Simulation summary

We ran DFT (r2SCAN) on MnCoSn4 (space group I4/m, No. 87) and found that its abs(m_spin) on Co (SOC) is 1.05 Bohr magnetons and its total spin magnetic moment with spin-orbit coupling is 1.02 μB per formula unit.
When Zr2Cr3Fe (space group Amm2) is calculated with DFT (r2SCAN), the B0 is 85 GPa.
When Cu5Sn (space group R32, No. 155) (under +2.25% shear between [1-100] and [0001]) is calculated with DFT (r2SCAN), the DOS within ~0.2 eV of EF is 0.272 states/eV per atom, the strain energy Es is 1.041 meV per atom and the shear stress is 1.144 GPa.
When Co2Fe3V(PO4)6 (space group P1) is calculated with r2SCAN+U shifted to the HSE06 gap, the computed absorption onset energy minus bandgap is 0.17 eV, the energy at which direct absorption first reaches 10 per micrometre is 2.60 eV, the direct optical absorption coefficient α at λ = 589 nm is 0.00 per μm and the ideal solar cell efficiency for a 0.5 μm thick absorber with direct absorption only is 15.8 %.